Simulation summary

Calculations on Sc3RuZn8 (#160) with r2SCAN meta-GGA yield a plasma frequency of 2.51 eV, a root mean square (RMS) electron velocity on the Fermi surface of 2.86 ×10⁵ m/s, a ρλ of 23.9 ×10⁻¹⁶ Ω m², a minimum unscreened plasma frequency of 2.02 eV, a plasma frequency along the direction where it is highest of 2.72 eV and a figure of merit ρλ along the optimal transport axis of 20.5 ×10⁻¹⁶ Ω m².

With r2SCAN meta-GGA, we obtain for Ta2Nb8Rh (#12) a plasma frequency of 4.88 eV, a root mean square (RMS) electron velocity on the Fermi surface of 4.07 ×10⁵ m/s, a ρλ of 9.15 ×10⁻¹⁶ Ω m², a minimum unscreened plasma frequency of 4.54 eV, a plasma frequency along the direction where it is highest of 5.31 eV and a figure of merit ρλ along the optimal transport axis of 7.90 ×10⁻¹⁶ Ω m².

Calculations on FeIrAl2 (#225) with r2SCAN meta-GGA yield a plasma frequency of 3.89 eV, a root mean square (RMS) electron velocity on the Fermi surface of 3.52 ×10⁵ m/s and a ρλ of 13.6 ×10⁻¹⁶ Ω m².

With r2SCAN meta-GGA, we obtain for Sr2Co2Si2C (C2/m) a plasma frequency of 2.71 eV, a root mean square (RMS) electron velocity on the Fermi surface of 3.39 ×10⁵ m/s, a ρλ of 24.3 ×10⁻¹⁶ Ω m², a minimum unscreened plasma frequency of 1.73 eV, a plasma frequency along the direction where it is highest of 3.66 eV and a figure of merit ρλ along the optimal transport axis of 13.8 ×10⁻¹⁶ Ω m².

With r2SCAN meta-GGA, we obtain for Zr4O (#64) a plasma frequency of 3.03 eV, a root mean square (RMS) electron velocity on the Fermi surface of 3.39 ×10⁵ m/s, a ρλ of 19.0 ×10⁻¹⁶ Ω m², a minimum unscreened plasma frequency of 2.56 eV, a plasma frequency along the direction where it is highest of 3.61 eV and a figure of merit ρλ along the optimal transport axis of 13.2 ×10⁻¹⁶ Ω m².

With r2SCAN meta-GGA, we obtain for AgAu5Sb6 (C2/m) a plasma frequency of 7.04 eV, a root mean square (RMS) electron velocity on the Fermi surface of 9.75 ×10⁵ m/s, a ρλ of 10.4 ×10⁻¹⁶ Ω m², a minimum unscreened plasma frequency of 6.73 eV, a plasma frequency along the direction where it is highest of 7.26 eV and a figure of merit ρλ along the optimal transport axis of 10.1 ×10⁻¹⁶ Ω m².

Calculations on Rh2Pd3Pt3 (#71) with r2SCAN meta-GGA yield a plasma frequency of 6.05 eV, a root mean square (RMS) electron velocity on the Fermi surface of 4.53 ×10⁵ m/s, a ρλ of 7.22 ×10⁻¹⁶ Ω m², a minimum unscreened plasma frequency of 5.52 eV, a plasma frequency along the direction where it is highest of 6.36 eV and a figure of merit ρλ along the optimal transport axis of 6.38 ×10⁻¹⁶ Ω m².

With r2SCAN meta-GGA, we obtain for Ca4Rh (#141) a plasma frequency of 2.76 eV, a root mean square (RMS) electron velocity on the Fermi surface of 4.41 ×10⁵ m/s, a ρλ of 29.5 ×10⁻¹⁶ Ω m², a minimum unscreened plasma frequency of 2.61 eV, a plasma frequency along the direction where it is highest of 3.04 eV and a figure of merit ρλ along the optimal transport axis of 24.1 ×10⁻¹⁶ Ω m².

With r2SCAN meta-GGA, we obtain for YRh2Sb (#11) a plasma frequency of 3.96 eV, a root mean square (RMS) electron velocity on the Fermi surface of 5.09 ×10⁵ m/s, a ρλ of 17.2 ×10⁻¹⁶ Ω m², a minimum unscreened plasma frequency of 2.49 eV, a plasma frequency along the direction where it is highest of 5.59 eV and a figure of merit ρλ along the optimal transport axis of 9.36 ×10⁻¹⁶ Ω m².

Calculations on Li2PuN2 (#164) with r2SCAN meta-GGA yield a plasma frequency of 1.29 eV, a root mean square (RMS) electron velocity on the Fermi surface of 2.18 ×10⁵ m/s, a ρλ of 79.3 ×10⁻¹⁶ Ω m², a minimum unscreened plasma frequency of 0.53 eV, a plasma frequency along the direction where it is highest of 1.54 eV and a figure of merit ρλ along the optimal transport axis of 57.5 ×10⁻¹⁶ Ω m².

Calculations on CrCo6Ga5 (Cmmm) with r2SCAN meta-GGA yield a plasma frequency of 2.98 eV, a root mean square (RMS) electron velocity on the Fermi surface of 3.09 ×10⁵ m/s, a ρλ of 18.6 ×10⁻¹⁶ Ω m², a minimum unscreened plasma frequency of 1.94 eV, a plasma frequency along the direction where it is highest of 3.86 eV and a figure of merit ρλ along the optimal transport axis of 11.7 ×10⁻¹⁶ Ω m².

Calculations on Hf2GaBi3 (#115) with r2SCAN meta-GGA yield a plasma frequency of 3.92 eV, a root mean square (RMS) electron velocity on the Fermi surface of 5.84 ×10⁵ m/s, a ρλ of 20.4 ×10⁻¹⁶ Ω m², a minimum unscreened plasma frequency of 2.53 eV, a plasma frequency along the direction where it is highest of 4.45 eV and a figure of merit ρλ along the optimal transport axis of 16.1 ×10⁻¹⁶ Ω m².